Within N12, Hg$_3$CdS$_2$TeSe (space group #44) is found to have an average volume per atom of 29 Å³ per atom.